DFT results

Compound	Space group	Case	Method	Result
2H-SiC	P6₃mc	+1.5% biaxial strain in the (0001) plane	PET-MAD-S 1.6 (machine-learned potential)	E(ε) − E(0) 7.836 meV per atom; mean in-plane stress (negative in compression) 7.881 GPa
Mg1 O2 Zn1	P3m1	-1.5% biaxial strain in the (0001) plane	MACE-MPA-0 (machine-learned potential)	E(ε) − E(0) 3.747 meV per atom; mean in-plane stress (negative in compression) -3.337 GPa
zinc-blende ZnSe	F-43m	+1% biaxial strain in the (001) plane	MACE-MPA-0 (machine-learned potential)	E(ε) − E(0) 0.997 meV per atom; mean in-plane stress (negative in compression) 0.665 GPa
B3 AlP	-	+1.2% biaxial strain in the (001) plane	GFN1-xTB (tight binding)	E(ε) − E(0) 1.891 meV per atom; mean in-plane stress (negative in compression) 1.130 GPa
B3 BeSe	-	+1.2% uniaxial strain along [110]	MACE-MPA-0 (machine-learned potential)	E(ε) − E(0) 0.969 meV per atom; uniaxial stress (tension positive) 1.448 GPa
F3 Mg3 N1	Pm3̄m	-1.2% biaxial strain in the (111) plane	PET-OMAD-S (machine-learned potential)	E(ε) − E(0) 2.547 meV per atom; mean in-plane stress (negative in compression) -3.235 GPa
K2PdBr4	P4/mmm	+2% uniaxial strain along [001]	SevenNet-l3i5 (machine-learned potential)	E(ε) − E(0) 0.736 meV per atom; uniaxial stress (tension positive) 0.324 GPa
CdI2-type HfSe₂	-	+1.5% biaxial strain in the (0001) plane	PBE+D3(BJ)	E(ε) − E(0) 4.524 meV per atom; mean in-plane stress (negative in compression) 1.998 GPa
HfSiC2	P-4m2	-1% biaxial strain in the (001) plane	rSCAN	E(ε) − E(0) 2.673 meV per atom; mean in-plane stress (negative in compression) -2.834 GPa
Mo4 S7 Se1	Cm	+1.5% uniaxial strain along [010], other dimensions held	r2SCAN+D3(BJ)	E(ε) − E(0) 2.596 meV per atom; uniaxial stress (tension positive) 3.228 GPa
cubic ReO₃	-	-0.75% uniaxial strain along [110]	PET-OMAD-S (machine-learned potential)	E(ε) − E(0) 0.563 meV per atom; uniaxial stress (tension positive) -1.796 GPa
Al1 As1	-	-1% uniaxial strain along [111]	GFN1-xTB (tight binding)	E(ε) − E(0) 0.644 meV per atom; uniaxial stress (tension positive) -0.959 GPa
Au1 Ge1 Sc1	P6₃mc	-3% biaxial strain in the (0001) plane	PET-OMat-S (machine-learned potential)	E(ε) − E(0) 28.10 meV per atom; mean in-plane stress (negative in compression) -8.193 GPa
FeB-type TiB	-	+1.6% biaxial strain in the (001) plane	PET-OMAD-S (machine-learned potential)	E(ε) − E(0) 7.543 meV per atom; mean in-plane stress (negative in compression) 7.068 GPa
Al1 In1 N3 Sc1	P3m1	+3% uniaxial strain along [0001], other dimensions held	PET-OMat-S (machine-learned potential)	E(ε) − E(0) 12.20 meV per atom; uniaxial stress (tension positive) 11.64 GPa
Mg1 Se2 Zn1	R3̄m	-2.4% uniaxial strain along [0001]	PBE	E(ε) − E(0) 3.934 meV per atom; uniaxial stress (tension positive) -2.545 GPa